HSE06 run on Na₂₁CaZr₁₂O₃₅(NO₂) in Pm, #6 finished: magnetic moment per formula unit = 0.00 μB
r²SCAN run on Mg₂Be₂ON₂ in R3̄m, #166 finished: magnetic moment per formula unit = 0.00 μB
r2SCAN+rVV10 run on CdGaSbSe in Pmn21 finished: magnetic moment per formula unit = 0.00 μB
r2SCAN+U run on Ag₂CuO₄ in I4₁/a, #88 finished: magnetic moment per formula unit = 0.00 μB